PET-OMat-S (machine-learned potential) predicts that cubic RbPbI3 (Pm-3m) has a volume of the conventional unit cell (Z = 1) of 258.9 Å³ and a volume per atom of 51.77 Å³.
r2SCAN+rVV10 gives TiO2 (Pna21) a volume of the conventional unit cell (12 atoms) of 286.8 Å³ and a volume per atom of 23.90 Å³.
r2SCAN+U predicts that Ba₂CuTeO₆ (#139) has a volume of the conventional unit cell of 272.4 Å³ and a number of atoms in the cell of 20.
optB88-vdW predicts that Hf2Ni4ZnAl (P-3m1) has a volume of the conventional unit cell (8 atoms) of 114.9 Å³.
r2SCAN+rVV10 gives InAsTe₃ (#12) a volume of the conventional unit cell (20 atoms) of 603.4 Å³ and a volume per atom of 30.17 Å³.
r²SCAN gives A15 V₃Ga (#223) a volume of the conventional unit cell (8 atoms) of 107.8 Å³.
PET-OMat-S (machine-learned potential) predicts that intermetallic Mg₄CoCu₃ (#123) has a volume of the conventional unit cell (Z = 1) of 120.5 Å³ and a volume per atom of 15.06 Å³.
r²SCAN gives diamond cubic Si (Fd-3m) a volume of the conventional unit cell (8 atoms) of 161.0 Å³.